| crystal | symmetry | functional | remark | ΔEf [eV per atom] |
|---|---|---|---|---|
| monoclinic Rb₄K₂Fe₂O₅ | C2/m | r²SCAN+U | - | -1.47 |
| rhombohedral Ga₂Ge₃S₃Te₃ | R3m | HSE06 | doubtful: it includes the strain energy of another functional's geometry | -0.18 |